First-principles data

## Sr$_2$TbAlSe$_5$ in Cmc2$_1$, #36, lithium dopant on a strontium site, 4a site (0, 0.12, 0), most favorable growth conditions for the defect
r2SCAN+rVV10 with HSE06 band edges results
E$_f$(q = +1, E$_F$ = E$_{VBM}$): 1.29 eV
E$_f$(q = 0, E$_F$ = E$_{VBM}$): 1.31 eV
E$_f$(q = -1, E$_F$ = E$_{VBM}$): 1.80 eV

## Cd4TeSe3 in R3m, In on Cd's site, site 3a at 0 0 0, in the growth that favours it most
r2SCAN+rVV10 with HSE06 band edges results
E$_f$(q = +1, E$_F$ = E$_{VBM}$): -0.77 eV
E$_f$(q = 0, E$_F$ = E$_{VBM}$): 0.13 eV

## chalcostibite-type CuSbSe$_2$, antisite antimony on the selenium sublattice, 4c site (0.12, 0.25, 0.32), most favorable growth conditions for this defect
r2SCAN+rVV10 with HSE06 band edges results
E$_f$(q = 0, E$_F$ = E$_{VBM}$): 1.12 eV
E$_f$(q = -1, E$_F$ = E$_{VBM}$): 1.22 eV

## YScO$_2$(O$_2$) in Cm, #8, carbon dopant on an oxygen site, Wyckoff 2a, (x, y, z) = (0.78, 0, 0.66), μ$_i$ fixed by the compound's decomposition products
r2SCAN with HSE06 band edges results
E$_f$(q = +2, E$_F$ = E$_{VBM}$): 3.57 eV
E$_f$(q = +1, E$_F$ = E$_{VBM}$): 6.65 eV
E$_f$(q = 0, E$_F$ = E$_{VBM}$): 9.51 eV
E$_f$(q = -1, E$_F$ = E$_{VBM}$): 13.26 eV
E$_f$(q = -2, E$_F$ = E$_{VBM}$): 17.18 eV

## chalcopyrite-type ZnSnSb$_2$, aluminum dopant on a zinc site, in the growth environment that most promotes this defect
r2SCAN+rVV10 with HSE06 band edges results
E$_f$(q = +1, E$_F$ = E$_{VBM}$): 0.06 eV
E$_f$(q = 0, E$_F$ = E$_{VBM}$): 0.63 eV

## wurtzite GaP in P63mc, Mg on Ga's site, in the growth that favours it most
r2SCAN with HSE06 band edges results
E$_f$(q = 0, E$_F$ = E$_{VBM}$): 1.34 eV
E$_f$(q = -1, E$_F$ = E$_{VBM}$): 1.40 eV

## Cs2Ac2ZrSe6 in C2/m, Cs vacancy, in the growth that favours it most
r2SCAN+rVV10 with HSE06 band edges results
remark: further charges may be stable
E$_f$(q = +1, E$_F$ = E$_{VBM}$): 1.27 eV
E$_f$(q = 0, E$_F$ = E$_{VBM}$): 1.52 eV
E$_f$(q = -1, E$_F$ = E$_{VBM}$): 2.06 eV

## BaSr$_2$(AsO$_4$)$_2$ in R$\bar{3}$m, #166, oxygen vacancy, Wyckoff position 18h (0.16, 0.84, 0.56), at the chemical potential limit most favourable to the defect
r2SCAN with HSE06 band edges results
remark: further charges may be stable; The perfect crystal gains by a distortion that a defect or a carrier set off in another calculation, so it is probably unstable at 0 K, and these numbers are for the undistorted form
E$_f$(q = +2, E$_F$ = E$_{VBM}$): -4.77 eV
E$_f$(q = +1, E$_F$ = E$_{VBM}$): -2.04 eV
E$_f$(q = 0, E$_F$ = E$_{VBM}$): 0.07 eV

## Ba$_2$AgSb in Fm$\bar{3}$m, #225, barium vacancy, in the growth environment that most promotes this defect
r2SCAN+rVV10 with HSE06 band edges results
remark: further charges may be stable
E$_f$(q = -2, E$_F$ = E$_{VBM}$): 2.08 eV

## Tm4O4(BO3)Cl in P21/c, Eu on Tm's site, site 4e at 0.32 0.61 0.78, in the growth that favours it most
r2SCAN with HSE06 band edges results
E$_f$(q = +2, E$_F$ = E$_{VBM}$): 0.35 eV
E$_f$(q = +1, E$_F$ = E$_{VBM}$): -0.54 eV
E$_f$(q = 0, E$_F$ = E$_{VBM}$): 0.13 eV
E$_f$(q = -1, E$_F$ = E$_{VBM}$): 3.74 eV
E$_f$(q = -2, E$_F$ = E$_{VBM}$): 9.90 eV

## CaMg2As2 in P-3m1, interstitial Mg, in the growth that favours it most
r2SCAN with HSE06 band edges results
remark: further charges may be stable
E$_f$(q = +2, E$_F$ = E$_{VBM}$): -0.52 eV
E$_f$(q = +1, E$_F$ = E$_{VBM}$): 1.28 eV
E$_f$(q = 0, E$_F$ = E$_{VBM}$): 3.16 eV

## α-Si$_3$N$_4$ in P31c, #159, lithium at an interstitial site, in the growth environment that most promotes this defect
r2SCAN with HSE06 band edges results
remark: further charges may be stable
E$_f$(q = +1, E$_F$ = E$_{VBM}$): -2.34 eV

## delta-GeS$_2$ in I4$_1$/acd, #142, hydrogen at an interstitial site, in the growth environment that most promotes this defect
r2SCAN+rVV10 with HSE06 band edges results
E$_f$(q = +1, E$_F$ = E$_{VBM}$): -0.44 eV
E$_f$(q = 0, E$_F$ = E$_{VBM}$): 1.94 eV
E$_f$(q = -1, E$_F$ = E$_{VBM}$): 4.12 eV

## pyrite-type MgTe$_2$, selenium dopant on a tellurium site, in the growth environment that most promotes this defect
r2SCAN+rVV10 with HSE06 band edges results
E$_f$(q = 0, E$_F$ = E$_{VBM}$): 0.47 eV
E$_f$(q = -1, E$_F$ = E$_{VBM}$): 2.01 eV
E$_f$(q = -2, E$_F$ = E$_{VBM}$): 3.84 eV

## BaGa2Se4 in Cccm, F on Se's site, site 8l at 0.24 0.91 0, in the growth that favours it most
r2SCAN+rVV10 with HSE06 band edges results
E$_f$(q = +1, E$_F$ = E$_{VBM}$): -0.03 eV
E$_f$(q = 0, E$_F$ = E$_{VBM}$): 1.88 eV
E$_f$(q = -1, E$_F$ = E$_{VBM}$): 3.90 eV

## wurtzite ZnS in P6$_3$mc, #186, zinc self-interstitial, in the growth environment that most promotes this defect
r2SCAN with HSE06 band edges results
remark: further charges may be stable
E$_f$(q = +2, E$_F$ = E$_{VBM}$): -0.87 eV
E$_f$(q = +1, E$_F$ = E$_{VBM}$): 1.02 eV
E$_f$(q = 0, E$_F$ = E$_{VBM}$): 3.41 eV

## ZnTe in F$\bar{4}$3m, #216, chlorine dopant on a tellurium site, in the growth environment that most promotes this defect
r2SCAN+rVV10 with HSE06 band edges results
remark: further charges may be stable
E$_f$(q = +1, E$_F$ = E$_{VBM}$): 0.00 eV
E$_f$(q = 0, E$_F$ = E$_{VBM}$): 2.14 eV
E$_f$(q = -1, E$_F$ = E$_{VBM}$): 3.34 eV

## Mg2ZnP2 in P3m1, Zn on P's site, site 1a at 0 0 0.61, in the growth that favours it most
r2SCAN with HSE06 band edges results
remark: further charges may be stable
E$_f$(q = -3, E$_F$ = E$_{VBM}$): 6.18 eV

## zinc-blende ZnSe in F$\bar{4}$3m, #216, iron dopant on a zinc site, in the growth environment that most promotes this defect
r2SCAN with HSE06 band edges results
E$_f$(q = +1, E$_F$ = E$_{VBM}$): -0.42 eV
E$_f$(q = 0, E$_F$ = E$_{VBM}$): 0.34 eV
E$_f$(q = -1, E$_F$ = E$_{VBM}$): 2.71 eV

## Bi$_2$Ti$_4$O$_{11}$ in C2/c, #15, antisite titanium on the bismuth sublattice, in the growth environment that most promotes this defect
r2SCAN with HSE06 band edges results
remark: further charges may be stable
E$_f$(q = 0, E$_F$ = E$_{VBM}$): 2.60 eV
E$_f$(q = -1, E$_F$ = E$_{VBM}$): 6.21 eV

## HgBeSe$_2$ in Pna2$_1$, #33, bromine dopant on a selenium site, 4a site (0.05, 0.6, 0.67), most favorable growth conditions for the defect
r2SCAN with HSE06 band edges results
remark: further charges may be stable
E$_f$(q = +1, E$_F$ = E$_{VBM}$): -0.54 eV
E$_f$(q = -1, E$_F$ = E$_{VBM}$): 3.14 eV

## Ba$_2$TiS$_4$ in P2$_1$/m, #11, lanthanum dopant on a barium site, Wyckoff site 2e at 0.21, 0.25, 0.04, growth conditions giving the lowest defect formation energy
r2SCAN+rVV10 with HSE06 band edges results
remark: further charges may be stable
E$_f$(q = +1, E$_F$ = E$_{VBM}$): -1.63 eV
E$_f$(q = 0, E$_F$ = E$_{VBM}$): 0.88 eV

## BaSrZn$_2$O$_2$Se$_2$ in P3m1, #156, lanthanum dopant on a strontium site, in the growth environment that most promotes this defect
r2SCAN with HSE06 band edges results
E$_f$(q = +1, E$_F$ = E$_{VBM}$): -2.11 eV
E$_f$(q = 0, E$_F$ = E$_{VBM}$): 1.00 eV

## SrBe$_3$O$_4$ in P$\bar{6}$2c, #190, fluorine dopant on an oxygen site, 2d (2/3, 1/3, z) with z = 0.25, growth limit where the defect's ΔH$_f$ is lowest
r2SCAN with HSE06 band edges results
E$_f$(q = +1, E$_F$ = E$_{VBM}$): -3.40 eV

## β-Mg$_2$P$_2$O$_7$, oxygen vacancy, 2c site (0, 0, 0.5), most favorable growth conditions for this defect
r2SCAN with HSE06 band edges results
remark: further charges may be stable
E$_f$(q = +2, E$_F$ = E$_{VBM}$): -4.82 eV
E$_f$(q = 0, E$_F$ = E$_{VBM}$): 0.69 eV

## ScPSe$_3$S in P$\bar{1}$, #2, nitrogen dopant on a sulfur site, in the growth environment that most promotes this defect
r2SCAN+rVV10 with HSE06 band edges results
remark: further charges may be stable
E$_f$(q = +1, E$_F$ = E$_{VBM}$): 1.79 eV
E$_f$(q = -1, E$_F$ = E$_{VBM}$): 2.67 eV

## Sr2CaWO6 in P21/c, Sr vacancy, in the growth that favours it most
r2SCAN with HSE06 band edges results
E$_f$(q = +2, E$_F$ = E$_{VBM}$): 1.15 eV
E$_f$(q = +1, E$_F$ = E$_{VBM}$): 2.01 eV
E$_f$(q = -1, E$_F$ = E$_{VBM}$): 4.69 eV
E$_f$(q = -2, E$_F$ = E$_{VBM}$): 6.27 eV

## Sr$_2$(CN$_2$)Cl$_2$ in C2/m, #12, nitrogen vacancy, in the growth environment that most promotes this defect
r2SCAN with HSE06 band edges results
E$_f$(q = +1, E$_F$ = E$_{VBM}$): -2.21 eV
E$_f$(q = 0, E$_F$ = E$_{VBM}$): 1.89 eV
E$_f$(q = -1, E$_F$ = E$_{VBM}$): 6.62 eV
E$_f$(q = -2, E$_F$ = E$_{VBM}$): 11.99 eV
E$_f$(q = -3, E$_F$ = E$_{VBM}$): 17.64 eV